First-principles data

| formula | space group | functional | remark | result |
|---|---|---|---|---|
| BaSbSe2F | No. 2 | r2SCAN+rVV10 | - | cell volume V (Z = 4) 541.2 Å³ |
| K2AsOF5 | No. 107 | r²SCAN | - | cell volume V (18 atoms) 276.5 Å³ |
| SrSiN2 | I-42d | PBEsol | - | cell volume V 208.8 Å³; number of formula units Z 4 |
| WPd4 | No. 166 | PET-OMat-S (machine-learned potential) | - | cell volume V (hexagonal axes) 231.1 Å³; number of atoms in the cell 15 |
| MnFe2Co3 | No. 12 | PBEsol | - | cell volume V 131.5 Å³; number of atoms in the cell 12 |
| diyttrium carbide | No. 164 | MACE-MPA-0 (machine-learned potential) | - | cell volume V 72.17 Å³; number of formula units Z 1 |
| Zn5S4Te | No. 119 | AM05 | doubtful: the pseudopotential, basis or grid may have caused an error | cell volume V (20 atoms) 435.4 Å³ |
| scandium(III) telluride | No. 15 | HSE06 | - | cell volume V (20 atoms) 601.2 Å³; volume per atom 30.06 Å³ |
| MgHfIrZn | No. 216 | r2SCAN+rVV10 | - | cell volume V 261.2 Å³; number of formula units Z 4 |
| Ba2SrPt7B2 | R-3m | r²SCAN | - | cell volume V (hexagonal axes) 653.0 Å³; number of formula units Z 3 |
| Nb5VIn2 | No. 139 | PBEsol | - | cell volume V (Z = 2) 285.2 Å³ |
| Ra2BaZrO5 | P4/mmm | r²SCAN | - | cell volume V (18 atoms) 340.6 Å³ |
| CaSiH | No. 166 | r2SCAN+rVV10 | - | cell volume V (hexagonal axes, 18 atoms) 309.8 Å³ |
| W3Mo | No. 166 | PET-OMat-S (machine-learned potential) | - | cell volume V (hexagonal axes) 192.9 Å³; number of formula units Z 3 |
| magnesium boron nitride | No. 176 | WC | - | cell volume V (Z = 2) 144.2 Å³; volume per atom 10.30 Å³ |
| ScAsSe3 | No. 11 | PET-OMat-S (machine-learned potential) | - | cell volume V 252.4 Å³; number of formula units Z 2 |